| Crystal | Space group | Theory | Result |
|---|---|---|---|
| Cs₂Sb₄S₇ | #14 | r2SCAN+rVV10 | electron effective mass along an axis tilted 20 degrees from [101] 0.32 mₑ; electron effective mass me* along the b direction 0.83 mₑ; electron effective mass along an axis tilted 17 degrees from [101̄] 1.4 mₑ |
| NaLiPtO3 | P21/m | DFT-r2SCAN | electron effective mass me* along the b direction 0.93 mₑ; me* (3° from c*) 3.5 mₑ; electron effective mass at 3° from the a axis 5.0 mₑ |
| La6CrO12 | R-3 | DFT-r2SCAN | in-plane electron effective mass m*ab 18 mₑ; conduction-band effective mass along c 12 mₑ |
| Ti3BrCl7 | P1 | r2SCAN+U+rVV10 | electron effective mass at 9° from the b axis 28 mₑ |
| Ca2Fe(BO3)2 | P-1 | r2SCAN+U | electron effective mass at 11° from the a axis 7.6 mₑ; electron effective mass me* at 9° from c 18 mₑ |
| lanthanum mercury osmium oxide (La₂HgOsO₈) | #12 | DFT-r2SCAN | electron effective mass me* along the b direction 1.2 mₑ; electron effective mass along an axis tilted 3 degrees from [101] 1.2 mₑ; electron effective mass along an axis tilted 13 degrees from [101̄] 1.8 mₑ |
| strontium calcium manganese sulfide (SrCaMnS₃) | #62 | DFT-r2SCAN | electron effective mass me* along the b direction 0.66 mₑ; me*[100] 0.89 mₑ; conduction-band effective mass along c 1.2 mₑ |
| K3LuV2O8 | P-3m1 | DFT-r2SCAN | in-plane electron effective mass m*ab 1.5 mₑ; conduction-band effective mass along c 3.6 mₑ |
| potassium erbium magnesium chloride (KErMgCl₆) | #163 | r2SCAN+rVV10 | in-plane electron effective mass m*ab 1.9 mₑ; conduction-band effective mass along c 20 mₑ |
| rubidium potassium zinc hydride (RbK₂ZnH₅) | #140 | DFT-r2SCAN | in-plane electron effective mass m*ab 0.84 mₑ; conduction-band effective mass along c 0.54 mₑ |
| strontium lead manganese chloride (SrPb₂MnCl₈) | #10 | r2SCAN+U+rVV10 | electron effective mass me* along the b direction 0.53 mₑ; electron effective mass me* at 10° from c 0.95 mₑ; conduction-band effective mass 10° off the bc-plane normal 3.6 mₑ |
| GdHCl2 | P63/mmc | r2SCAN+rVV10 | in-plane electron effective mass m*ab 42 mₑ |